DFT-r2SCAN gives ZrW2Fe9 [R-3m] a g(EF) of 0.56 per eV per atom.
DFT-r2SCAN predicts that U6Fe16Si7 [Fm-3m] has a g(EF) of 0.90 per eV per atom.
DFT-r2SCAN gives HoCuGe [P6_3/mmc] a g(EF) of 0.27 per eV per atom.
DFT-r2SCAN gives Y3CrAl3Ge2 [P-62m] a g(EF) of 0.21 per eV per atom.
r2SCAN+rVV10 predicts that AgP2Se6 [C2/c] has a g(EF) of 0.39 per eV per atom.
DFT-r2SCAN predicts that Sc2MgGaC [P4/mmm] has a g(EF) of 0.53 per eV per atom.
DFT-r2SCAN gives Y16Mg3Pd4Al [R3m] a g(EF) of 0.92 per eV per atom.
DFT-r2SCAN gives ZnSc6Se3S2 [C2/m] a g(EF) of 0.37 per eV per atom.
DFT-r2SCAN gives BaAl3Ge [I4mm] a g(EF) of 0.42 per eV per atom.
DFT-r2SCAN predicts that Hf4ZnP [I422] has a g(EF) of 0.78 per eV per atom.
DFT-r2SCAN gives NbCrCo [Amm2] a g(EF) of 0.90 per eV per atom.
DFT-r2SCAN predicts that Zr2Fe [Pnma] has a g(EF) of 0.87 per eV per atom.
DFT-r2SCAN gives V2AuN [R-3m] a g(EF) of 0.42 per eV per atom.
DFT-r2SCAN gives Sc2Pd2Al [C2/c] a g(EF) of 0.59 per eV per atom.
DFT-r2SCAN predicts that Y2MgZrO [P4/mmm] has a g(EF) of 0.60 per eV per atom.
r2SCAN+rVV10 gives Au2Se [P4/nmm] a g(EF) of 0.004 per eV per atom.
r2SCAN+rVV10 gives Ag2PbOsCl8 [P2/m] a g(EF) of 0.24 per eV per atom.
DFT-r2SCAN predicts that Sr2Zn3AlSi4 [P-4m2] has a g(EF) of 0.16 per eV per atom.
DFT-r2SCAN predicts that Y2Ni4GeAs3 [P-4m2] has a g(EF) of 0.45 per eV per atom.
DFT-r2SCAN gives ZnAl14Si [Amm2] a g(EF) of 0.37 per eV per atom.
DFT-r2SCAN gives V2CrSi [Ama2] a g(EF) of 0.46 per eV per atom.
DFT-r2SCAN gives BaTl4 [C2/m] a g(EF) of 0.40 per eV per atom.
DFT-r2SCAN gives CaPtZn11 [C2/m] a g(EF) of 0.30 per eV per atom.
DFT-r2SCAN gives Pd12Cu6Ga [R-3] a g(EF) of 0.65 per eV per atom.
DFT-r2SCAN predicts that FeRuAl2 [P2/m] has a g(EF) of 0.35 per eV per atom.
DFT-r2SCAN gives V4AuSiC2 [P-6m2] a g(EF) of 0.60 per eV per atom.
DFT-r2SCAN gives Y6Sc2Ag [P4_2/mnm] a g(EF) of 1.12 per eV per atom.
DFT-r2SCAN predicts that FeRhF [P2/m] has a g(EF) of 0.51 per eV per atom.
r2SCAN+rVV10 gives K4LiCe3Se8 [R-3m] a g(EF) of 0.92 per eV per atom.
DFT-r2SCAN predicts that CaMg3Zn4 [Pmma] has a g(EF) of 0.41 per eV per atom.
DFT-r2SCAN predicts that Y3Co2In3 [Amm2] has a g(EF) of 0.59 per eV per atom.
DFT-r2SCAN gives Ca2CoPt4Ge3 [P-4m2] a g(EF) of 0.54 per eV per atom.